DFT results

* orthorhombic Ca6Rh2Pt (Immm): r2SCAN meta-GGA cell volume V 943.6 Å³, number of atoms in the cell 36